Computed values

compound  symmetry  case  theory  remark  formation energy [eV]
chalcopyrite ZnSnP2  I-42d  neutral Sn vacancy, Sn-rich  r2SCAN  ends as P on Sn's site beside a vacancy of P  2.11